First-principles data

rev-vdW-DF2 gives GeO3Ti [#148] a conventional cell volume (hexagonal axes, Z = 6) of 422.9 Å³. DFT (r2SCAN) gives HfInIr2 [#139] a unit-cell volume (8 atoms) of 134.5 Å³. DFT (r2SCAN) gives NbRh3Ti4 [#123] a unit cell volume of 122.8 Å³ and a number of atoms in the cell of 8. PBEsol+D3(BJ) predicts that In2S3 [#44] has a unit-cell volume (Z = 2) of 239.6 Å³. PET-OMat-S (machine-learned potential) gives GdRu2 [#227] (remark: not the ground state) a cell volume of 433.9 Å³ and a number of formula units Z of 8. hybrid DFT (HSE06) gives B2 AgLa a unit cell volume of 56.64 Å³, a number of atoms in the cell of 2 and a volume per atom of 28.32 Å³. DFT (r2SCAN) predicts that Cl3F2Pu2 [#12] has a volume of the unit cell of 327.9 Å³, a number of atoms in the cell of 14 and a volume per atom of 23.42 Å³. r²SCAN+rVV10 predicts that Cl4Si [#141] has a cell volume V of 583.0 Å³ and a number of formula units Z of 4. DFT (r2SCAN) predicts that Cr2CuTe8Ti2 [#44] has a unit cell volume (26 atoms) of 696.2 Å³. rev-vdW-DF2 predicts that MoVTe4 [Pmma] has a cell volume V (12 atoms) of 297.9 Å³. SevenNet-l3i5 (machine-learned potential) gives O3RuSr [#12] a conventional cell volume of 401.1 Å³ and a number of atoms in the cell of 30. DFT (r2SCAN) predicts that BeGe2Na2O6 [#43] has a unit cell volume of 3292 Å³ and a number of formula units Z of 24. PET-OMat-S (machine-learned potential) predicts that Al2Fe5MnNb4 [#38] has a cell volume (24 atoms) of 330.5 Å³. PET-MAD-S 1.6 (machine-learned potential) predicts that SrTaNb2C6 [Cm] has a unit cell volume of 251.0 Å³ and a number of formula units Z of 2. hybrid DFT (HSE06) gives I2Mg [#72] a cell volume of 639.7 Å³, a number of formula units Z of 4 and a volume per atom of 53.31 Å³. DFT (r2SCAN) gives Th2Co9Ni8 [C2/m] a conventional cell volume of 485.3 Å³ and a number of atoms in the cell of 38.